Simulation summary

Crystal	Space group	Theory	Result
L12 FePt3	Pm-3m	r2SCAN+D3	unit cell volume 57.84 Å³; number of formula units Z 1; volume per atom 14.46 Å³
Cu1 Lu1 Sn1	P63mc	DFT-HSE06	conventional cell volume (Z = 2) 124.8 Å³
Mg7 N2 Sc3	R-3m	DFT-r2SCAN	volume of the conventional unit cell (hexagonal axes, Z = 6) 1374 Å³
Al1 Ba2 O6 V1	Fm-3m	DFT-PBEsol	unit cell volume (Z = 4) 468.6 Å³; volume per atom 11.72 Å³
Ba2 N2 Ni1	I4/mmm	DFT-r2SCAN	cell volume (10 atoms) 214.7 Å³
Cd1 In2 S2 Se2	C2	MACE-MPA-0+D3(BJ) (machine-learned potential)	unit cell volume 378.7 Å³; number of atoms in the cell 14; volume per atom 27.05 Å³
hcp Ga	P63/mmc	BEEF-vdW	volume of the unit cell 39.48 Å³; number of atoms in the cell 2
Al2 As3 In3 P2	Imm2	DFT-r2SCAN	volume of the conventional unit cell 500.9 Å³; number of formula units Z 2; volume per atom 25.05 Å³
Pb3 Se1 Te5 Zn3	P3m1	DFT-r2SCAN	unit-cell volume (12 atoms) 421.2 Å³; volume per atom 35.10 Å³
Cr1 Lu1 O1 S2	C2/m	DFT-r2SCAN	unit-cell volume 306.8 Å³; number of formula units Z 4; volume per atom 15.34 Å³
Al5 Co1 Ni1	Cm	DFT-PBEsol	conventional cell volume 193.3 Å³; number of atoms in the cell 14
Be1 F3 In1	Pca21	r2SCAN+rVV10	volume of the unit cell 292.8 Å³; number of formula units Z 4; volume per atom 14.64 Å³
Cr1 Ni1 O4 Sr1	Pmmn	PBE+U	volume of the unit cell (Z = 4) 359.0 Å³
Au1 Cd1 Sc1	P-62m	DFT-r2SCAN	cell volume V 179.9 Å³; number of formula units Z 3
ZrMoN2	P-6m2	PET-OMat-S (machine-learned potential)	unit cell volume (4 atoms) 43.76 Å³
Ba1 C2 Co1 O6	R-3m	DFT-PBEsol	volume of the conventional unit cell (hexagonal axes) 357.4 Å³; number of formula units Z 3